DFT results

When Zr₂Pt₉Bi (P4/mmm) is calculated with r2SCAN, the average partial charge on zirconium by Bader partitioning is 1.97 e, the average partial charge on platinum by Bader partitioning is -0.54 e and the average partial charge on bismuth by Bader partitioning is 0.93 e. When Zn₂Sn₂As₃N (C2) is calculated with r2SCAN, the average partial charge on zinc by Bader partitioning is 0.74 e, the average partial charge on tin by Bader partitioning is 1.08 e, the average partial charge on arsenic by Bader partitioning is -0.72 e and the average partial charge on nitrogen by Bader partitioning is -1.47 e. When Pd₁₂AgAl₃ (P4/mmm) is calculated with r2SCAN, the average partial charge on palladium by Bader partitioning is -0.46 e, the average partial charge on silver by Bader partitioning is 0.16 e and the average partial charge on aluminum by Bader partitioning is 1.77 e. We ran r2SCAN on Ag₅Al (Pmmn) and found that its average partial charge on silver by Bader partitioning is -0.20 e and its average partial charge on aluminum by Bader partitioning is 1.01 e.